DFT results

crystal, space group, case, theory, result
Ge2InMgPd8Pt2, "I4/mmm, no. 139", "+3.6% biaxial strain parallel to (001), zero out-of-plane strain", PBEsol+DMFT, electronic specific heat coefficient 11.68 mJ/(mol K²)
AlCrW2O8, P2/c, -, r2SCAN+U, heat capacity at constant volume (50 K) 20 J/(mol K); heat capacity at constant volume (100 K) 66 J/(mol K); heat capacity at constant volume (200 K) 157 J/(mol K); heat capacity at constant volume (298 K) 212 J/(mol K); heat capacity at constant volume (600 K) 271 J/(mol K); heat capacity at constant volume (1000 K) 289 J/(mol K)